First-principles data

With DFT (LDA), we obtain for HfNbC in R3m a cell volume (hexagonal axes, 9 atoms) of 130.6 Å³ and a volume per atom of 14.51 Å³. With DFT-r2SCAN, we obtain for Al₂MnWO₈ in Cmmm a cell volume of 230.4 Å³ and a number of atoms in the cell of 24. Calculations on C₃₈H₃₀Cl₂O₂P₂Ru in P1̄ with r2SCAN+rVV10 yield a cell volume of 798.8 Å³ and a number of atoms in the cell of 75. With DFT-PBE, we obtain for In₂GaP₂Sb in I4mm a cell volume of 274.5 Å³ and a number of atoms in the cell of 12. With DFT-r2SCAN, we obtain for TaW₅ in Cmmm a cell volume of 194.2 Å³ and a number of formula units Z of 2. Calculations on Pt₄NiPd₃Au₄Ga₄ in I4mm with PET-OMat-S (machine-learned potential) yield a cell volume of 496.2 Å³ and a number of formula units Z of 2. Calculations on ThIrSi in P63/mmc with DFT-r2SCAN yield a cell volume of 125.0 Å³ and a number of formula units Z of 2. Calculations on LiLuO₂ in R3̄m with DFT-PBE yield a cell volume (hexagonal axes) of 141.8 Å³, a number of formula units Z of 3 and a volume per atom of 11.82 Å³. With PET-OMAD-S (machine-learned potential), we obtain for KTaO₃ in Amm2 a cell volume (Z = 2) of 126.6 Å³. Calculations on Xe in Fmmm with r2SCAN+D4+SOC yield a cell volume of 555.1 Å³ and a number of atoms in the cell of 8. With r2SCAN+U, we obtain for Cu₃VO₄ in C222 a cell volume of 222.1 Å³ and a number of formula units Z of 2. Calculations on V6MoGe2 in C2/m with DFT-r2SCAN yield a cell volume (18 atoms) of 245.9 Å³. With DFT-r2SCAN, we obtain for CdEr₃N in Pm3̄m a cell volume (5 atoms) of 108.5 Å³. With DFT-PBEsol, we obtain for TaW₂Ru in F4̄3m a cell volume (16 atoms) of 248.9 Å³. With DFT-r2SCAN, we obtain for γ-Ce₃Al a cell volume (Z = 4) of 421.8 Å³ and a volume per atom of 26.36 Å³. With DFT-PBEsol, we obtain for Ti₂Nb₃ZrN₆ in P3m1 a cell volume of 123.3 Å³ and a number of atoms in the cell of 12.